First-principles data

Calculations on SbBN2 (#160) with PET-OMat-S (machine-learned potential) yield a unit cell volume (hexagonal axes) of 129.0 Å³ and a number of formula units Z of 3.